[DFT (r2SCAN)] Sc2BaF8 (C2, No. 5): hole mass (at 2° from the normal to the bc plane) = 5.9 m_e, hole mass (at 2° from c) = 23 m_e, hole mass (along b) = 24 m_e
[r²SCAN+rVV10] amorphous SnO2–Ga2O3 (83 mol% SnO2, 17 mol% Ga2O3) (remark: a learned potential made the glass): density = 6.227 g/cm³, Young's modulus = 126.691 GPa, mean coordination of the cations = 5.562, mean bond length = 2.031 Å, formation energy = -1.793 eV/atom